DFT results

Task: estimate the GFN1-xTB (tight binding) result for Si.
Answer: volume of the unit cell 175.9 Å³ and number of atoms in the cell 8

Task: estimate the r2SCAN meta-GGA result for CdPt2Ru3O12 in Cmmm.
Answer: unit cell volume (36 atoms) 399.2 Å³

Task: estimate the DFT-LDA result for SnYSb2 in #123.
Answer: volume of the unit cell (Z = 1) 113.3 Å³

Task: estimate the PET-OMat-S (machine-learned potential) result for CaCdC2O6 in R-3.
Answer: volume of the unit cell (hexagonal axes) 371.2 Å³ and number of formula units Z 3

Task: estimate the r2SCAN meta-GGA result for Mo2NdTlO8 in #126.
Answer: volume of the unit cell (Z = 2) 379.2 Å³

Task: estimate the DFT (PBEsol) result for NbTaLa2O8 in #3.
Answer: cell volume V (12 atoms) 162.2 Å³

Q: What does r2SCAN meta-GGA give for Sn2PtRuTa2 in #122?
A: The cell volume is 476.4 Å³ and the number of formula units Z is 4.

Task: estimate the DFT (PBE) result for NiZrP in #189.
Answer: unit-cell volume 129.4 Å³, number of atoms in the cell 9 and volume per atom 14.38 Å³

Task: estimate the DFT-LDA result for ZnC2 in #164.
Answer: volume of the conventional unit cell 125.6 Å³ and number of atoms in the cell 12

Task: estimate the PET-OMAD-S (machine-learned potential) result for GaIn2AlN4 in #8.
Answer: cell volume V 209.4 Å³ and number of formula units Z 2

Task: estimate the revPBE result for Ru2TaTi in #225.
Answer: unit-cell volume (16 atoms) 248.2 Å³ and volume per atom 15.52 Å³

Task: estimate the r2SCAN meta-GGA result for Cu3YO3 in #52.
Answer: volume of the unit cell (Z = 8) 753.2 Å³

Q: What does rev-vdW-DF2 give for hcp Ru in P63/mmc?
A: The unit cell volume (2 atoms) is 27.13 Å³.

Task: estimate the r2SCAN meta-GGA result for CoSrO2 in #65.
Answer: cell volume 210.6 Å³, number of atoms in the cell 16 and volume per atom 13.16 Å³

Q: What does DFT-LDA give for L12 Rh3V?
A: The volume of the conventional unit cell (Z = 1) is 51.93 Å³ and the volume per atom is 12.98 Å³.

Task: estimate the r2SCAN meta-GGA result for Pt3Mo3C in #12.
Answer: volume of the unit cell (84 atoms) 1170 Å³ and volume per atom 13.93 Å³

Task: estimate the SevenNet-0 (machine-learned potential) result for CdZn3O2SeS in #1.
Answer: cell volume (Z = 1) 142.3 Å³

Task: estimate the HSE06 hybrid DFT result for In2SnPd in #65.
Answer: conventional cell volume (Z = 2) 198.2 Å³

Q: What does r²SCAN+D3(BJ) give for ZrN2O6F2 in #164?
A: The unit cell volume is 129.9 Å³, the number of atoms in the cell is 11 and the volume per atom is 11.81 Å³.

Task: estimate the DFT-LDA result for VFeCoGe in P4mm.
Answer: volume of the conventional unit cell (Z = 1) 45.04 Å³

Q: What does PBE0 give for CrSc15Mg8O32 in #166?
A: The unit-cell volume (hexagonal axes, Z = 3) is 1984 Å³ and the volume per atom is 11.81 Å³.

Q: What does PBE+D3(BJ) give for SiTe2 in Ibam?
A: The unit-cell volume (12 atoms) is 383.5 Å³.

Q: What does PET-OMat-S (machine-learned potential) give for MoAlNb2 in #225?
A: The unit cell volume is 271.8 Å³, the number of formula units Z is 4 and the volume per atom is 16.99 Å³.

Task: estimate the DFT (PBEsol) result for CSi7 in Cm.
Answer: unit-cell volume 274.7 Å³ and number of formula units Z 2

Q: What does r2SCAN meta-GGA give for Pd2Sb in #225?
A: The unit cell volume is 233.9 Å³, the number of formula units Z is 4 and the volume per atom is 19.49 Å³.

Task: estimate the MACE-MPA-0 (machine-learned potential) result for ZnCdMg2O4 in #115.
Answer: volume of the unit cell 106.3 Å³, number of formula units Z 1 and volume per atom 13.29 Å³

Q: What does DFT (PBEsol) give for NiPt9Mg2 in #123?
A: The volume of the unit cell (Z = 1) is 175.2 Å³.

Q: What does r²SCAN+SOC give for Zr3TiTa4Si4 in Amm2?
A: The volume of the unit cell (24 atoms) is 426.6 Å³.

Q: What does r2SCAN meta-GGA give for Al3CuAs2Se2 in #115?
A: The unit cell volume is 177.8 Å³ and the number of atoms in the cell is 8.

Q: What does r²SCAN+rVV10 give for chalcopyrite InLiSe2?
A: The conventional cell volume is 414.2 Å³ and the number of atoms in the cell is 16.

Task: estimate the r2SCAN meta-GGA result for VTi3C2N2 in #139.
Answer: volume of the unit cell (16 atoms) 151.8 Å³

Task: estimate the optB88-vdW result for GaAlCu6 in #25.
Answer: cell volume 100.2 Å³, number of formula units Z 1 and volume per atom 12.53 Å³